According to AM05, Au3Ge (No. 59) has a volume of the conventional unit cell of 137.2 Å³ and a number of atoms in the cell of 8. According to DFT-PBEsol, Zr2FeCoNi2GaAl (No. 25) has a unit cell volume (8 atoms) of 109.0 Å³ and a volume per atom of 13.63 Å³. According to DFT (r2SCAN), DyAu2Si (No. 62) has a cell volume (16 atoms) of 303.4 Å³. At the DFT (r2SCAN) level, Ga2SiO5 (No. 36) shows a volume of the unit cell (32 atoms) of 425.0 Å³. At the BEEF-vdW level, ZrNiCuAl (P-3m1) shows a cell volume of 122.7 Å³, a number of formula units Z of 2 and a volume per atom of 15.34 Å³. According to DFT-PBEsol, PtAs (No. 164) has a volume of the conventional unit cell of 76.60 Å³, a number of atoms in the cell of 4 and a volume per atom of 19.15 Å³. At the DFT-PBE level, RbLaS2 (R-3m) shows a unit-cell volume (hexagonal axes, Z = 3) of 373.7 Å³ and a volume per atom of 31.14 Å³. At the DFT (r2SCAN) level, Zr2O (Imma) shows a unit-cell volume (12 atoms) of 192.6 Å³. According to WC, scandium disilicide (No. 141) has a unit cell volume (12 atoms) of 205.7 Å³. According to DFT-PBE, K2Te (Fm-3m) has a unit cell volume of 551.6 Å³ and a number of formula units Z of 4. According to DFT-PBEsol, fluorite-type magnesium fluoride has a volume of the conventional unit cell of 119.4 Å³, a number of formula units Z of 4 and a volume per atom of 9.948 Å³. At the DFT-PBEsol level, HfTi2NbO8 (Cmmm) shows a volume of the unit cell (Z = 2) of 269.1 Å³. At the PBE+U level, Zr3MnO8 (No. 42) shows a cell volume (48 atoms) of 535.7 Å³ and a volume per atom of 11.16 Å³. According to DFT (r2SCAN), Y6C3Se2S (No. 12) has a unit cell volume (24 atoms) of 475.8 Å³ and a volume per atom of 19.83 Å³. At the MACE-MPA-0 (machine-learned potential) level, Y3BiC6N12 (R3) shows a cell volume V (hexagonal axes) of 1097 Å³ and a number of formula units Z of 3. At the SevenNet-l3i5 (machine-learned potential) level, LiBa2CuO4 (No. 123) shows a unit cell volume (Z = 1) of 127.2 Å³. At the DFT (LDA) level, SiSn (No. 51) shows a unit cell volume of 83.41 Å³ and a number of formula units Z of 2. At the DFT-PBEsol level, SrNbS3 (No. 221) shows a volume of the conventional unit cell (5 atoms) of 110.0 Å³. At the SevenNet-l3i5+D3(BJ) (machine-learned potential) level, Se3Cl2 (No. 14) shows a unit cell volume of 496.5 Å³ and a number of atoms in the cell of 20. According to MACE-MPA-0+D3(BJ) (machine-learned potential), ZrSiC2 (No. 156) has a conventional cell volume of 106.5 Å³ and a number of atoms in the cell of 8. According to DFT (r2SCAN), InAlS2 (No. 5) has a unit cell volume of 429.6 Å³ and a number of formula units Z of 4. At the r2SCAN+rVV10 level, K3La3CeSe8 (No. 166) shows a volume of the conventional unit cell (hexagonal axes) of 1505 Å³, a number of formula units Z of 3 and a volume per atom of 33.45 Å³. According to DFT (r2SCAN), Cd4P2I3 (No. 61) has a unit cell volume of 2124 Å³, a number of formula units Z of 8 and a volume per atom of 29.50 Å³. According to DFT (r2SCAN), cesium iodide (No. 225) has a cell volume V (Z = 4) of 473.7 Å³.